{"formula": "La3Au3Bi2SbH3", "sg": "R3", "xc": "DFT (LDA)", "unit-cell volume (hexagonal axes, 36 atoms) [Å³]": 734.6}
{"formula": "Tl3MnCr3Se8", "sg": "R-3m", "xc": "DFT (r2SCAN)", "unit-cell volume (hexagonal axes) [Å³]": 1105, "number of formula units Z": 3}
{"formula": "NiHg3", "sg": "Pm-3m", "xc": "PET-OMat-S (machine-learned potential)", "unit-cell volume [Å³]": 78.10, "number of atoms in the cell": 4}
{"formula": "Sc2C", "sg": "P-3m1", "xc": "optPBE-vdW", "unit-cell volume (3 atoms) [Å³]": 54.18}
{"formula": "AsS", "sg": "Cmc2_1", "xc": "DFT (LDA)", "unit-cell volume (Z = 12) [Å³]": 469.7}
{"formula": "Sr2VInAl2S8", "sg": "P-42m", "xc": "DFT (LDA)", "unit-cell volume (14 atoms) [Å³]": 319.4}
{"formula": "MoAs", "sg": "I41md", "xc": "r2SCAN+rVV10", "unit-cell volume (8 atoms) [Å³]": 128.9, "volume per atom [Å³]": 16.12}
{"formula": "antiperovskite Sm3SnC", "xc": "DFT (r2SCAN)", "unit-cell volume (Z = 1) [Å³]": 126.3}